Calculated properties

Task: estimate the PET-MAD-S 1.6 (machine-learned potential) result for rhombohedral TaTi5C3 in R3.
Answer: G_VRH 44.98 GPa, VRH-averaged elastic modulus E 123.2 GPa, C11 331.2 GPa, C12 76.66 GPa, C13 64.43 GPa and C33 340.8 GPa

Task: estimate the MACE-MPA-0+D3(BJ) (machine-learned potential) result for tetragonal NaCa2SbO in P4/mmm.
Answer: G_VRH 44.31 GPa, VRH-averaged elastic modulus E 107.0 GPa, C11 114.7 GPa, C12 42.40 GPa, C13 31.02 GPa and C33 110.5 GPa

Q: What does SevenNet-0+D3(BJ) (machine-learned potential) give for rhombohedral ZrTeHI in R3m?
A: The G_VRH is 17.38 GPa, the VRH-averaged elastic modulus E is 44.47 GPa, the C11 is 68.61 GPa, the C12 is 25.75 GPa, the C13 is 13.11 GPa and the C33 is 63.15 GPa.

Task: estimate the PET-MAD-S 1.6+D3(BJ) (machine-learned potential) result for tetragonal Zn4SeSTe2 in I-4.
Answer: G_VRH 27.30 GPa, VRH-averaged elastic modulus E 70.80 GPa, highest Gamma-point phonon wavenumber of the calculated cell 291.5 1/cm, ΔH_mix relative to Zn2SeTe (I-42d) and Zn2STe (I-42d) 1.393 meV/atom, ν_VRH 0.297 and aggregate compressional wave velocity V_P 4.182 km s⁻¹

Q: What does PET-OMat-S (machine-learned potential) give for TaWRu4In2 in P-3m1 (3 + 3 superlattice)?
A: The G_VRH is 66.69 GPa, the VRH-averaged elastic modulus E is 181.8 GPa, the ν_VRH is 0.363, the aggregate compressional wave velocity V_P is 4.888 km s⁻¹, the polycrystalline shear wave velocity is 2.268 km s⁻¹ and the Θ_D (elastic) is 301.9 K.

Q: What does PET-OMat-S (machine-learned potential) give for tetragonal YSc2Pd3 in P4/mmm?
A: The G_VRH is 32.62 GPa, the VRH-averaged elastic modulus E is 88.32 GPa, the C11 is 136.1 GPa, the C12 is 82.21 GPa, the C13 is 81.47 GPa and the C33 is 143.8 GPa.

Task: estimate the PET-OMat-S (machine-learned potential) result for La2Ag2SbP in P-6m2.
Answer: G_VRH 29.41 GPa, VRH-averaged elastic modulus E 77.18 GPa, ν_VRH 0.312, aggregate compressional wave velocity V_P 3.864 km s⁻¹, polycrystalline shear wave velocity 2.021 km s⁻¹ and Θ_D (elastic) 230.7 K

Task: estimate the PET-OMat-S (machine-learned potential) result for monoclinic SnCu2SeS2 in C2/m (remark: doubtful: it relaxed to a cell whose proportions differ from the given one's by over 8%).
Answer: G_VRH 13.97 GPa, VRH-averaged elastic modulus E 30.71 GPa, ν_VRH 0.099, aggregate compressional wave velocity V_P 2.515 km s⁻¹, polycrystalline shear wave velocity 1.678 km s⁻¹ and Θ_D (elastic) 195.8 K